Calculated properties

| formula | symmetry | method | reflectance (450 nm) [%] | reflectance (550 nm) [%] | reflectance (633 nm) [%] | reflectance (650 nm) [%] |
|---|---|---|---|---|---|---|
| Ta3C2 | P-3m1 | DFT-r2SCAN | 51 | 50 | 52 | 52 |